Simulation summary

## Cu₂O₄Zn in I4₁/amd
r2SCAN results
strongest infrared line: 621 cm-1
strongest infrared line's intensity: 2127 km/mol
total infrared intensity: 2978 km/mol
highest polar longitudinal frequency: 707 cm-1

## RuSeS in P213
r2SCAN results
strongest infrared line: 361 cm-1
strongest infrared line's intensity: 482 km/mol
total infrared intensity: 1014 km/mol
highest polar longitudinal frequency: 382 cm-1

## FeO₆TeY in P3̄1c
r2SCAN+U and HSE06 results
strongest infrared line: 479 cm-1
strongest infrared line's intensity: 1614 km/mol
total infrared intensity: 7417 km/mol
highest polar longitudinal frequency: 742 cm-1

## sarcopside-type Ni₃O₈P₂
r2SCAN+U and HSE06 results
strongest infrared line: 1051 cm-1
strongest infrared line's intensity: 1683 km/mol
total infrared intensity: 7784 km/mol
highest polar longitudinal frequency: 1163 cm-1